Calculated properties

We ran PBEsol+D3 on In6N2As3Sb (space group P3m1, trigonal) and found that its volume of the conventional unit cell (12 atoms) is 294.0 Å³.
We ran r2SCAN+rVV10 on SiS (space group C2/m, monoclinic) and found that its conventional cell volume is 190.4 Å³ and its number of formula units Z is 4.
We ran r²SCAN on BaAg2F4 (space group I4_1/a, tetragonal) and found that its unit-cell volume (Z = 4) is 492.2 Å³.
We ran rev-vdW-DF2 on MoVS4 (space group P-6m2, hexagonal) and found that its unit-cell volume is 104.6 Å³, its number of atoms in the cell is 6 and its volume per atom is 17.44 Å³.
When CoRu2Cu (space group P4/mmm) is calculated with r²SCAN, the cell volume (Z = 1) is 49.89 Å³ and the volume per atom is 12.47 Å³.
When monoclinic CuO (space group C2/c, monoclinic) is calculated with vdW-DF-cx, the unit cell volume is 86.40 Å³ and the number of atoms in the cell is 8.
When Ba2Au4ZnGaIn2 (space group C222, orthorhombic) is calculated with r2SCAN+SOC, the unit-cell volume (20 atoms) is 490.1 Å³.
We ran r²SCAN on Mn4GaAl5 (space group C2/m) and found that its cell volume is 302.6 Å³ and its number of atoms in the cell is 20.
When MgAg2Al2 (space group C2/m, monoclinic) is calculated with GGA-PBEsol, the unit cell volume (Z = 2) is 172.3 Å³.
When Zn4S3Se (space group Cm) is calculated with LDA, the unit-cell volume is 317.1 Å³ and the number of atoms in the cell is 16.
We ran rSCAN on TaN (space group I4_1md, tetragonal) and found that its unit cell volume is 86.30 Å³, its number of formula units Z is 4 and its volume per atom is 10.79 Å³.
When ScCuZn (space group P-6m2, hexagonal) is calculated with r²SCAN, the volume of the conventional unit cell (3 atoms) is 48.51 Å³.
We ran PET-MAD-S 1.6 (machine-learned potential) on Li2RaSnSe4 (space group I-42m, tetragonal) and found that its unit-cell volume (Z = 2) is 461.2 Å³.
When Rh3PtGa2 (space group P2/m, monoclinic) is calculated with optB88-vdW, the unit cell volume is 87.26 Å³ and the number of formula units Z is 1.
We ran GGA-PBEsol on NbCuAl (space group I4mm) and found that its conventional cell volume (6 atoms) is 86.90 Å³.
When CrAsO4 (space group Cmmm, orthorhombic) is calculated with r2SCAN+U, the volume of the unit cell (Z = 2) is 114.2 Å³.
We ran LDA on ZnRh3 (space group I4/mmm) and found that its cell volume V is 105.1 Å³ and its number of formula units Z is 2.
We ran r²SCAN on TiNiAl5 (space group P4/mmm, tetragonal) and found that its cell volume is 106.5 Å³ and its number of atoms in the cell is 7.
When HfVO4 (space group I4_1md, tetragonal) is calculated with r²SCAN, the cell volume is 268.1 Å³, the number of atoms in the cell is 24 and the volume per atom is 11.17 Å³.
We ran GGA-PBEsol on D019 Mn3Ge and found that its volume of the unit cell is 91.91 Å³ and its number of atoms in the cell is 8.
When Fe2Co3Al (space group P-3m1) is calculated with r²SCAN, the unit cell volume is 68.34 Å³ and the number of atoms in the cell is 6.
We ran GGA-PBEsol on YTaN2O (space group P3_221, trigonal) and found that its unit-cell volume is 185.0 Å³ and its number of atoms in the cell is 15.
When Rb2NaInCl6 (space group Fm-3m, cubic) is calculated with r2SCAN+rVV10, the unit cell volume is 1106 Å³ and the number of atoms in the cell is 40.
We ran r²SCAN on ErPtSi (space group Pnma, orthorhombic) and found that its unit-cell volume (Z = 4) is 217.6 Å³.